First-principles data

Crystal	Symmetry	Method	Result
BiSbTe₃	P2₁/m, #11	r²SCAN+rVV10	electric field gradient Vzz at Bi 2.87 ×10²¹ V/m²; Bi quadrupolar asymmetry parameter ηQ 0.30; magnitude of the Bi quadrupole coupling constant 29.3 MHz; highest ν_NQR(Bi) 4.84 MHz; electric field gradient Vzz at Sb -3.29 ×10²¹ V/m²; Sb quadrupolar asymmetry parameter ηQ 0.73
Nb₂RuPdSn₂	I4̄2d, #122	r2SCAN	electric field gradient Vzz at Nb -3.33 ×10²¹ V/m²; Nb quadrupolar asymmetry parameter ηQ 0.79; magnitude of the Nb quadrupole coupling constant 25.8 MHz; highest ν_NQR(Nb) 4.08 MHz; electric field gradient Vzz at Ru 1.26 ×10²¹ V/m²; Ru quadrupolar asymmetry parameter ηQ 0.00
TaIr₂	C2/m, #12	r2SCAN	electric field gradient Vzz at Ta 4.96 ×10²¹ V/m²; magnitude of the Ta quadrupole coupling constant 380 MHz; highest ν_NQR(Ta) 81.4 MHz
SrPd₅Si₃	Cmcm, #63	r2SCAN	electric field gradient Vzz at Sr -0.92 ×10²¹ V/m²; Sr quadrupolar asymmetry parameter ηQ 0.73; magnitude of the Sr quadrupole coupling constant 6.75 MHz; highest ν_NQR(Sr) 1.08 MHz